Calculated properties

Task: estimate the r2SCAN+rVV10 with HSE06 band edges result for Al$_{5}$C$_{3}$N(0001) contacted by BaAg$_{2}$(011) (remark: this method failed a lab check: a barrier's change between two metals on one substrate).
Answer: electron injection barrier 0.218 eV and hole injection barrier 2.08 eV

Q: What does r²SCAN give for Cu$_{2}$PS$_{4}$ in I$\bar{4}$2m, #121?
A: The ρ$_{calc}$ is 3.49 g/cm^3.

Q: What does r2SCAN + SOC give for CaCu$_{2}$O$_{4}$ in Pbcm, #57?
A: The bandgap (r2SCAN, SOC included) is 0.84 eV.

Task: estimate the r2SCAN+rVV10 result for ScInAl2O6 in P-3m1.
Answer: theoretical E$_{g}$^dir 3.832 eV

Q: What does r2SCAN with HSE06 band edges give for the point defect Co$_{\mathrm{Sc}}$ in Sr$_{2}$ScSbO$_{6}$ in P2$_{1}$/c, #14 (remark: further charges may be stable)?
A: The zero-phonon line for electron capture in charge state 0 is 3.42 eV, the lattice reorganization energy λ (e⁻ capture, initial q = 0) is 0.77 eV, the mean phonon energy ħω for electron capture at q = 0 is 73 meV, the lower limit on the Huang–Rhys factor for electron capture by a center of charge 0 is 10.6, the classical barrier for electron capture by multiphonon emission at a center of charge 0 is 2.27 eV and the free-to-bound emission peak (radiative electron capture, initial q = 0) is 2.65 eV.

Task: estimate the r²SCAN result for HfTa8Al in C2/m.
Answer: ρ$_{calc}$ 15.11 g/cm^3, formation energy with respect to competing phases 94 meV per atom, crystal binding energy relative to isolated atoms 7.38 eV per atom and Fermi-level density of states 1.19 per eV per atom

Task: estimate the r²SCAN result for Y$_{4}$Mn$_{7}$Ge$_{6}$ in Im$\bar{3}$m, #229.
Answer: principal EFG component V$_{zz}$ at the Y site 4.76 ×10²¹ V/m², EFG asymmetry (Y) 0.00, principal EFG component V$_{zz}$ at the Ge site 2.93 ×10²¹ V/m², EFG asymmetry (Ge) 0.35, Ge quadrupolar coupling constant C$_{Q}$ (absolute value) 13.9 MHz and highest pure quadrupole resonance frequency of germanium 2.29 MHz

Task: estimate the r²SCAN result for rock-salt chromium nitride in Fm$\bar{3}$m, #225.
Answer: magnetization M 0.00 μ_B/atom

Task: estimate the r2SCAN+rVV10 result for Fr$_{3}$Sb$_{5}$O$_{9}$ in P31m, #157.
Answer: V/N 25.7 A^3/atom

Q: What does r²SCAN give for CsLiGa$_{2}$H$_{8}$ in R$\bar{3}$, #148?
A: The energy above the hull (EAH) is 12 meV per atom, the crystal binding energy relative to isolated atoms is 2.43 eV per atom and the ρ$_{calc}$ is 2.61 g/cm^3.

Q: What does r²SCAN give for La$_{6}$Mg$_{23}$ in Fm$\bar{3}$m, #225?
A: The wavelength of the reflectance dip is 480 nm and the reflectivity at the dip is 60 %.

Q: What does r²SCAN give for Rb$_{2}$BiF$_{6}$ in P2$_{1}$/c, #14?
A: The Bi quadrupolar coupling constant C$_{Q}$ (absolute value) is 43.7 MHz and the highest pure quadrupole resonance frequency of bismuth is 7.03 MHz.

Q: What does r²SCAN give for MgSc$_{2}$Sn in P4/mmm, #123?
A: The density of states within about 0.2 eV of the Fermi energy is 1.004 states/eV per atom, the average electron speed at the Fermi level is 2.783 10⁵ m/s, the direction-averaged Drude plasma frequency is 3.660 eV, the in-plane Drude plasma frequency is 3.813 eV, the c-axis unscreened plasma energy is 3.333 eV and the orientationally averaged ρλ figure of merit is 15.16 10⁻¹⁶ Ω m².

Task: estimate the r²SCAN result for Mg2ZnRuO6 in R3 (at 600 K).
Answer: cubic force at classical thermal amplitudes (% of harmonic) 25, percent 4-phonon contribution to τ⁻¹ of heat-carrying phonons 28 and Wigner coherence term as a percentage of total κ$_{L}$ 36

Task: estimate the r2SCAN+rVV10 result for Cs$_{3}$YU$_{2}$Te$_{6}$ in C2/m, #12.
Answer: theoretical E$_{g}$^dir 0.32 eV

Task: estimate the r²SCAN result for Y$_{4}$MnFeZn$_{2}$C$_{2}$ in I4/mmm, #139.
Answer: density of states within about 0.4 eV of the Fermi energy 0.472 states/eV per atom, spin polarisation near the Fermi level -12.59 % and maximum local spin moment 2.693 Bohr magnetons